With r2SCAN meta-GGA, we obtain for the La-Ru-Ag compound La4RuAg [F-43m] a number of electrons outside the atoms per formula unit of 0.04.
Calculations on B on Si's site next to interstitial Co in diamond cubic Si [Fd-3m] with HSE06 hybrid DFT yield a complex binding energy (energy cost of separating the pair) for E_F at the VBM of 0.45 eV, a complex binding energy (energy cost of separating the pair) for E_F at midgap of 0.45 eV, a complex binding energy (energy cost of separating the pair) for E_F at the CBM of 0.40 eV and a complex binding energy (energy cost of separating the pair) for neutral pair from neutral constituents of 1.54 eV.
With r2SCAN meta-GGA, we obtain for In5AlP4As2 [P3m1] (at the lattice parameters of In5AlP4Sb2) a theoretical direct band gap of 0.322 eV.
Calculations on Cu8GeS6 [Pmn21] with r2SCAN meta-GGA yield an electronic dielectric constant of 9.94, an ionic contribution to the dielectric constant of 6.85, a n of 3.15, a n_max − n_min of 0.130, a reflectance R (hν < E_g) of 0.269 and an optical polarizability of 42.5 Å³ per formula unit.
With r2SCAN meta-GGA, we obtain for alpha-Y2TiO5 (at T = 300 K) a phononic part of the thermal conductivity of 7.9 W m-1 K-1, a monoisotopic lattice thermal conductivity of 7.9 W m-1 K-1, a lattice thermal conductivity κ_L for 100 nm grains of 4.7 W m-1 K-1, a lattice thermal diffusivity α_L of 3.3 mm²/s, an isochoric heat capacity per unit volume of 2.38 MJ/(m³ K) and an anharmonic phonon line width in % of frequency (heat-capacity-weighted average) of 2.0.
Calculations on the Ca-Ag-Zn compound Ca2AgZn7 [P-4m2] with r2SCAN meta-GGA yield a NN Zn–Zn separation of 2.47 angstrom, an Ag–Zn nearest-neighbor distance of 2.60 angstrom and a Ca–Zn nearest-neighbor distance of 3.18 angstrom.
Calculations on the (0001) surface plane of Ba5Er2Al2ZrO13 [P63/mmc] (outermost layer Al, subsurface 3 O, from the bulk band edges) with r2SCAN meta-GGA (remark: 4f levels left out) yield a surface electron affinity of 1.90 eV.
Calculations on MgMn3TiO8 (magnesium manganese titanium oxide) [Cm] with r2SCAN+U yield a magnitude of C_Q(Ti) of 30.6 MHz and a maximum titanium nuclear quadrupole resonance (NQR) frequency of 6.17 MHz.
Calculations on AcReH9 [P63/mmc] with r2SCAN meta-GGA yield a product of resistivity and electron mean free path along the least favourable axis of 298 ×10⁻¹⁶ Ω m².
With r2SCAN+rVV10, we obtain for Bi4GeS7 [Cm] a distance to the convex hull of 49 meV atom⁻¹, an E_coh per atom of 3.36 eV per atom, a theoretical density of 6.36 g/cm3 and a formation energy per atom including spin-orbit coupling of -0.273 eV per atom.
Calculations on a random mixed crystal of AlP0.745Sb0.255 [F-43m] with r2SCAN+rVV10 yield a mixing enthalpy of 45.5 meV atom⁻¹, an interaction parameter Ω of 0.480 eV per shared site, a theoretical density of 3.01 g/cm3 and a volume expansion relative to Vegard's rule of -0.5 %.
With r2SCAN+rVV10, we obtain for RbZrCl5 (rubidium zirconium chloride) [C2/c] a ΔE_f of -2.21 eV per atom.